According to r2SCAN+rVV10, non-crystalline Si–Al–O–N (30.8 at.% Si, 9.2 at.% Al, 29.4 at.% O and 30.6 at.% N) (remark: a learned potential made the glass) has a gravimetric density of 2.898 g/cm³, a Young's modulus of elasticity of 169 GPa, an average cation coordination number of 4.06, an avg. bond length of 1.733 angstrom and a formation energy relative to the pure elements of -1.95 eV atom⁻¹.
At the DFT-HSE06 level, the Ta_Sn–N_O complex in rutile O2Sn shows a metastable charge-state transition level (2+/+) referenced to the VBM of 0.38 eV and a metastable charge-state transition level (2+/+) under the CBM of 2.46 eV.
At the DFT-r2SCAN level, F4InLu3O4 (P1) shows a calculated VBM–CBM gap of 3.6 eV.
At the r2SCAN+rVV10 level, a SrPd2 (100) [Fd-3m]/AgIn5Se8 (001) [P-42m] stack shows a d_min (film–substrate) of 2.48 angstrom and an interface dipole potential step ΔV of -2.43 eV.
At the r2SCAN+rVV10 shifted to the HSE06 gap level, K3NbS2Te2 (Fmm2) shows a calculated onset–gap separation (E_onset − E_gap) of 0.02 eV, a photon energy hν at the 10 per micron onset of direct absorption of 2.69 eV, an optical absorption coefficient for vertical transitions at a wavelength of 589 nm of 1.8 per μm and an ideal solar cell efficiency η (thickness L = 0.5 μm, direct absorption) of 20.9 %.
At the DFT-HSE06 level, the point defect Ti_i in non-crystalline Ga2O3 (site average) (remark: this method failed its lab check; a learned potential made the glass; only 1 of 6 sites gave a value) shows a defect U_eff, charge state +1 of 0.64 eV.
According to PET-OMat-S (machine-learned potential), CaPd2Sn (R-3m) (+1.5% [1-100] uniaxial strain) has a minimum optical phonon frequency ω_min at the Γ point (imaginary modes negative) of 71.18 cm^-1.
At the DD-RSH-CAM level, the point defect Cl_S in Au3S3Sb (R3c) shows a charge-state transition level (+/0) referenced to the VBM of 1.25 eV, a charge-state transition level (+/0) under the CBM of 0.83 eV, a charge-state transition level (0/-) referenced to the VBM of 1.79 eV and a charge-state transition level (0/-) under the CBM of 0.29 eV.
At the DFT-r2SCAN level, ErIr3B2 (P6/mmm) shows a Drude plasma frequency of 4.29 eV, an rms Fermi velocity ⟨v_F²⟩^(1/2) of 5.65 ×10⁵ m/s, a resistivity–mean free path product (ρλ) of 16.2 ×10⁻¹⁶ Ω m², a minimum plasma frequency of 3.31 eV, a maximum Drude plasma frequency of 5.77 eV and a ρλ along the most favorable axis of 9.48 ×10⁻¹⁶ Ω m².
According to r2SCAN+U, F6HgNiZn (P-31c) has a maximum spin moment within an atomic sphere of 1.75 μB.
At the r2SCAN+rVV10 level, the 119Sn Mössbauer spectrum of Ba4I4Sn (C2/m) shows a δ(Sn) relative to CaSnO3 or SnO2 of 1.95 mm/s, a ΔEQ(Sn) of -0.26 mm/s, an electric field gradient Vzz at Sn of 3.03 ×10²¹ V/m² and a Sn quadrupolar asymmetry parameter ηQ of 0.37.
According to DFT-r2SCAN, AgCu2S4Ta (P-42m) (evaluated at temperature T = 600 K) has a lattice thermal conductivity κL of 1.5 W m-1 K-1, a phonon thermal conductivity of the isotopically pure crystal of 1.5 W m-1 K-1, a κph with boundary scattering for 100 nm grains of 0.96 W m-1 K-1, a lattice thermal diffusivity of 0.83 mm²/s, a constant-volume heat capacity of 1.76 MJ/(m³ K) and a Cv-weighted anharmonic phonon linewidth as % of frequency of 7.3.